Computed values

Compound & Symmetry & Theory & Lowest zone-center optical phonon frequency (negative if imaginary) [cm^-1] \\
\hline
TaW2Cu & F-43m & PET-OMAD-S (machine-learned potential) & 111.4 \\
Lu (lutetium) & #194 & PET-OMat-S (machine-learned potential) & 65.59 \\